1. BiSb₂GaTe₆ (P1, No. 1), free-standing 2D crystal, 1-layer: r²SCAN+rVV10 (remark: doubtful) surface electron affinity (EA) 4.58 eV
2. Sc₄MgHf (P4/mmm, No. 123): r²SCAN interband ε_2 at 3 eV 9.3, interband ε_2 at 5 eV 5.1
3. film of F4̄3m InSb(111)A on R3̄c Al₂O₃(0001): r²SCAN+rVV10 W_sep 0.901 J m-2, shortest nearest-neighbor distance across the interface 2.39 angstrom
4. zirconium monoarsenide (ZrAs) (R3m, No. 160): r²SCAN Zr 4d PDOS at E_F (states/eV/Zr atom) 0.42, As 4s PDOS at E_F (states/eV/As atom) 0.003, As 4p PDOS at E_F (states/eV/As atom) 0.026
5. ScGaO₃ (C2/c, No. 15), evaluated at temperature T = 600 K: r²SCAN frequency at 50% cumulative lattice thermal conductivity for 100 nm grains 91 cm^-1, frequency at 90% cumulative lattice thermal conductivity for 100 nm grains 257 cm^-1
6. Ba2PtZn6Al (R-3m): r²SCAN Ba-site V_zz -8.73 ×10²¹ V/m², (V_xx − V_yy)/V_zz at the Ba site 0.00, magnitude of e²qQ/h at the Ba site 49.8 MHz, highest Ba NQR frequency 24.9 MHz, Zn-site V_zz -8.47 ×10²¹ V/m², (V_xx − V_yy)/V_zz at the Zn site 0.09
7. Sr₂Ni₄Ga₃Si (P4̄m2, No. 115): r²SCAN real part of the dielectric function at 633 nm -10, optical dielectric constant (imaginary part, 633 nm) 14
8. Y8Te (P-62m): r²SCAN elastic modulus c11 76.1 GPa, elastic modulus c12 30.6 GPa, elastic modulus c13 26.4 GPa, elastic modulus c33 82.0 GPa, elastic modulus c44 34.7 GPa
9. Ba₂Sr₂Cu₃CoO₁₂ (Pm, No. 6): HSE calculated electronic band gap 0.00 eV
10. Ba₃InRuIrO₉ (P6₃mc, No. 186): HSE calculated electronic band gap 1.45 eV
11. Co₄Ni (Immm, No. 71): vdW-DF-cx (remark: doubtful: it includes the strain energy of another functional's geometry) E_form 0.02 eV atom⁻¹
12. TaPt6Al (P4/mmm): GGA-PBEsol D(E) averaged from about 0.4 eV below to about 0.4 eV above E_F 0.308 states/eV per atom
13. Amm2 BaTiO3(100) on P63/mmc MoSe2(0001), fit 2: r²SCAN+rVV10 W_sep 0.506 J m-2, shortest nearest-neighbor distance across the interface 2.93 angstrom, interface dipole 0.370 eV
14. Cd₂TiO₄ (P4₃22, No. 95), at the lattice parameters of Zn₂TiO₄: r²SCAN hole eff. mass (directional harmonic avg.) 1.153 m₀
15. SrPb₂O₂Se (P2₁/m, No. 11), evaluated at temperature T = 300 K: r²SCAN median speed of the phonons responsible for heat conduction along the easiest heat-flow direction 1.4 km/s, median relaxation time τ of the heat carriers in the direction of maximum thermal conductivity 4.2 ps
16. AgCuCdSnSe₄ (I4̄, No. 82), point defect Sr_{Ag}: HSE E(+/0) - E_VBM 0.61 eV, E_CBM - E(+/0) 0.00 eV
17. C₁₄H₈Ag₂N₈ (P1̄, No. 2): HSE calculated electronic band gap 2.96 eV
18. Sn₄As₂P (I4̄2m, No. 121): r²SCAN+rVV10 interband ε_2 at 0.5 eV 23, interband ε_2 at 0.75 eV 9.9, interband ε_2 at 1 eV 8.3, interband ε_2 at 1.25 eV 12, interband ε_2 at 1.5 eV 24, interband ε_2 at 2 eV 18
19. TiZrGe₂As₂ (P4mm, No. 99): GGA-PBEsol (remark: without LO-TO splitting) highest phonon wavenumber at q = 0 (without LO–TO splitting) 269 cm^-1
20. AgCrO₄ (P2₁/c, No. 14): r²SCAN shortest Cr–O distance 1.60 angstrom, shortest Ag–O distance 2.10 angstrom
21. La₆CrSn₂S₁₄ (P1, No. 1): r²SCAN mean La Bader volume 20.9 Å3, mean Cr Bader volume 11.8 Å3, mean Sn Bader volume 16.7 Å3, mean S Bader volume 27.9 Å3
22. Ti₃Mn₂Ga (P4/mmm, No. 123): r²SCAN CIE 1976 lightness 82, CIELAB a* -2, b* (CIELAB color) 0.00, chroma (C*_ab) 2
23. GeSiO₄ (P3₁21, No. 152): r²SCAN (remark: without LO-TO splitting) highest phonon wavenumber at q = 0 (without LO–TO splitting) 1121 cm^-1
24. 2H-aluminum nitride, Ti_{Al}-Hf_{Al} pair: PBE0 (remark: at or just beyond a band edge in HSE06) E(-/2-) - E_VBM 6.07 eV, E_CBM - E(-/2-) 0.25 eV